First-principles data

TaGa2Al3 intermetallic (No. 115) by PET-OMat-S (machine-learned potential) -> cell volume (Z = 1) 103.1 Å³
calcium manganese vanadium oxide (Ca2MnV2O8) (No. 12) by DFT (PBEsol) -> volume of the conventional unit cell (Z = 2) 299.1 Å³, volume per atom 11.50 Å³
As1 Ga2 In4 P5 (No. 156) by r2SCAN meta-GGA -> unit-cell volume (Z = 1) 291.9 Å³
Br1 Cl2 I1 Sr2 (No. 187) by PET-OMAD-S (machine-learned potential) -> unit-cell volume (6 atoms) 257.6 Å³
Ba2SeS (R-3m) by HSE06 hybrid DFT -> unit cell volume (hexagonal axes, 12 atoms) 416.6 Å³
Cd3Mg3SSe5 (P3m1) by PET-OMat-S+D3(BJ) (machine-learned potential) -> unit cell volume (Z = 1) 319.7 Å³
barium strontium oxide (BaSrO2) (No. 123) by r2SCAN meta-GGA -> unit cell volume 232.3 Å³, number of atoms in the cell 12, volume per atom 19.36 Å³
Am1 Na1 O6 Sr1 W1 (No. 8) by r2SCAN meta-GGA -> volume of the unit cell (Z = 2) 267.6 Å³
zirconium tantalum gallium carbide (ZrTaGaC) (No. 164) by DFT (PBEsol) -> unit-cell volume (Z = 2) 121.8 Å³, volume per atom 15.23 Å³
YAu4Ag2 (I4/mmm) by PET-MAD-S 1.6 (machine-learned potential) -> conventional cell volume (14 atoms) 272.9 Å³
MgCd5S6 (P31m) by r2SCAN meta-GGA -> cell volume V 299.4 Å³, number of atoms in the cell 12
magnesium indium nitride (Mg2InN) (No. 166) by r2SCAN meta-GGA -> volume of the unit cell (hexagonal axes) 203.3 Å³, number of atoms in the cell 12
Ir6Zn3Zr2Al intermetallic (No. 71) by DFT (PBEsol) -> cell volume (24 atoms) 352.5 Å³, volume per atom 14.69 Å³
NbCrMo intermetallic (No. 74) by DFT-LDA -> conventional cell volume (12 atoms) 178.7 Å³, volume per atom 14.89 Å³
SiSeH2 (P4/mmm) by DFT (PBE) -> unit-cell volume 55.46 Å³, number of atoms in the cell 4
ZnInAl intermetallic (No. 99) by DFT (PBE) -> unit-cell volume (Z = 1) 62.42 Å³, volume per atom 20.81 Å³